DFT results

Ga5AuTe8 (C2, monoclinic) | r2SCAN with spin–orbit coupling (remark: The undoped crystal's own electrons and holes change the coefficient by 10 μV/K or more up to 10¹⁸ per cm³ at 300 K, up to 10¹⁹ at 600 K and up to 10²⁰ at 900 K, and the second set's often at heavier doping and lower temperature too. Those values, of which some even have their sign reversed, hang on the gap, and on giving electrons and holes the same relaxation time. r2SCAN usually makes a gap too narrow. HSE06 gives these bands a gap of 0.44 eV) | relaxation-time-normalized conductivity at 300 K (undoped, third-highest principal value): 0.063 ×10¹⁸ per Ω m s | relaxation-time-normalized conductivity at 600 K (undoped, third-highest principal value): 0.68 ×10¹⁸ per Ω m s | relaxation-time-normalized conductivity at 900 K (undoped, third-highest principal value): 2.1 ×10¹⁸ per Ω m s
Pd3P2Se6S2 (P-3m1, trigonal) | r2SCAN with spin–orbit coupling (remark: The undoped crystal's own electrons and holes change the coefficient by 10 μV/K or more up to 10¹⁸ per cm³ at 900 K, and the second set's often at heavier doping and lower temperature too. Those values hang on the gap, and on giving electrons and holes the same relaxation time. r2SCAN usually makes a gap too narrow. HSE06 gives these bands a gap of 2.07 eV) | undoped conductivity σ along lattice vector a divided by scattering time τ at 900 K: 0.0028 ×10¹⁸ per Ω m s | undoped electrical conductivity over relaxation time along the c axis at 900 K: 0.00088 ×10¹⁸ per Ω m s